Formula & Space group & Method & Reflectivity at 450 nm [%] & Reflectivity at 550 nm [%] & Reflectivity at 633 nm [%] & Reflectivity at 650 nm [%] \\
\hline
Pt$_{3}$Sb$_{2}$S$_{2}$ & I2$_{1}$3, No. 199 & r2SCAN & 42 & 50 & 53 & 54 \\
La$_{4}$Zn$_{3}$Si$_{5}$ & P$\bar{6}$m2, No. 187 & r2SCAN & 45 & 48 & 51 & 51 \\
CaSnGe & P3m1, No. 156 & r2SCAN & 52 & 52 & 47 & 46 \\
Y$_{4}$AsPSe$_{2}$ & P2/m, No. 10 & r2SCAN & 25 & 18 & 8 & 7 \\
Mg$_{6}$IrZn & I4/mmm, No. 139 & r2SCAN & 70 & 70 & 72 & 71 \\
ScTi$_{2}$Ni$_{4}$Ge$_{4}$ & Immm, No. 71 & r2SCAN & 51 & 56 & 53 & 52 \\
SrEuTe2 & R-3m & r²SCAN+rVV10 & 26 & 21 & 19 & 19 \\
Zr$_{5}$Ge$_{4}$ & P6$_{3}$/mcm, No. 193 & r2SCAN & 44 & 51 & 53 & 53 \\
NbRuRhGa & F$\bar{4}$3m, No. 216 & r2SCAN & 57 & 51 & 51 & 50 \\
AgZn$_{3}$Ga$_{12}$ & C2/m, No. 12 & r2SCAN & 87 & 85 & 87 & 87 \\
Ag$_{6}$Ga & R$\bar{3}$, No. 148 & r2SCAN & 66 & 85 & 88 & 89 \\
CaZn$_{3}$ & Pnma, No. 62 & r2SCAN & 62 & 60 & 64 & 65 \\